Simulation summary

r2SCAN+rVV10 run on BaCaTe2 in R-3m, at 600 K finished: κ_lat (a axis) = 2.0 W/(m·K), κL along b = 2.0 W/(m·K), κ_lat (c axis) = 2.4 W/(m·K)
r2SCAN+U run on TiTa2O6 in P42/mnm, at 600 K finished: lattice heat conductivity = 4.0 W/(m·K), monoisotopic lattice thermal conductivity = 4.0 W/(m·K), κ_lat (grain size 100 nm) = 3.3 W/(m·K), lattice thermal diffusivity αL = 1.2 mm²/s, constant-volume heat capacity = 3.27 MJ/(m³ K), anharmonic linewidth/frequency (heat-capacity-weighted, %) = 5.0
r²SCAN run on strontium metaborate in P2_1/c, No. 14, at 300 kelvin finished: κ_lat (a axis) = 5.9 W/(m·K), κL along b = 7.3 W/(m·K), κ_lat (c axis) = 11 W/(m·K)
r²SCAN run on Ag2CaSrP2 in P-3m1, No. 164, at 300 kelvin finished: lattice heat conductivity = 2.6 W/(m·K), monoisotopic lattice thermal conductivity = 2.6 W/(m·K), κ_lat (grain size 100 nm) = 2.1 W/(m·K), lattice thermal diffusivity αL = 1.5 mm²/s, constant-volume heat capacity = 1.78 MJ/(m³ K), anharmonic linewidth/frequency (heat-capacity-weighted, %) = 2.1
r²SCAN run on Rb2TiO3 in Cmce, at 300 K finished: lattice heat conductivity = 1.2 W/(m·K), monoisotopic lattice thermal conductivity = 1.2 W/(m·K), κ_lat (grain size 100 nm) = 1.1 W/(m·K), lattice thermal diffusivity αL = 0.70 mm²/s, constant-volume heat capacity = 1.73 MJ/(m³ K), anharmonic linewidth/frequency (heat-capacity-weighted, %) = 5.6
r²SCAN run on hexagonal Y2O2S in P-3m1, at 300 K finished: κ_lat (a axis) = 18 W/(m·K), κL along b = 18 W/(m·K), κ_lat (c axis) = 13 W/(m·K)
r²SCAN run on PdSrF4 in I4/mcm, No. 140, at 300 kelvin finished: κ_lat (a axis) = 4.9 W/(m·K), κL along b = 4.9 W/(m·K), κ_lat (c axis) = 6.4 W/(m·K)
r2SCAN+rVV10 run on PrKS2 in R-3m, No. 166, at 300 kelvin finished: κ_lat (a axis) = 5.3 W/(m·K), κL along b = 5.3 W/(m·K), κ_lat (c axis) = 2.5 W/(m·K)